First-principles data

r²SCAN predicts that SrGa2O4 (space group P2_1/c, no. 14) has a me* along b of 0.37 m_e, a me* (⊥ ab) of 0.37 m_e and an electron effective mass along the a axis of 0.40 m_e.
r²SCAN+U+rVV10 gives Cs2CrCl4 (space group Cmce, no. 64) an effective electron mass in the c direction of 1.4 m_e, a me* along b of 1.4 m_e and an electron effective mass along the a axis of 7.6 m_e.
r²SCAN predicts that RbSrF3 (space group P4/mbm, no. 127) has an ab-plane effective electron mass of 0.51 m_e and an effective electron mass in the c direction of 0.57 m_e.
r²SCAN gives CdZn4S5 (space group P3m1, no. 156) an ab-plane effective electron mass of 0.23 m_e and an effective electron mass in the c direction of 0.46 m_e.
r²SCAN predicts that Hf3TiO8 (space group P-1, no. 2) has an electron effective mass at 30° from the normal to the ab plane of 7.0 m_e, an effective mass of electrons at an angle of 37° to the normal of the (100) plane of 30 m_e and a conduction-band effective mass at 44° to the b direction of 36 m_e.
r²SCAN+U gives BiCoF5 (space group C2/c, no. 15) a conduction-band effective mass at 13° from [101] of 35 m_e and a me* along b of 42 m_e.
r²SCAN+rVV10 predicts that Rb2S (space group Pnma, no. 62) has an effective electron mass in the c direction of 0.32 m_e, an electron effective mass along the a axis of 0.32 m_e and a me* along b of 0.33 m_e.
r²SCAN+U+rVV10 predicts that KMnCrCl5 (space group C2/c, no. 15) has an effective electron mass in the c direction of 1.3 m_e, a me* along b of 18 m_e and a me* (⊥ bc) of 36 m_e.